DFT results

We ran r2SCAN meta-GGA on MnFeCoB [F-43m] and found that its cell volume V (16 atoms) is 151.8 Å³.